{"formula": "Mn5Au4Cu", "sg": "Imma", "xc": "PBE", "cell volume V [Å³]": 635.6, "number of atoms in the cell": 40, "volume per atom [Å³]": 15.89}
{"formula": "SrCu2O2", "sg": "I4_1/amd", "xc": "revPBE", "cell volume [Å³]": 313.0, "number of atoms in the cell": 20}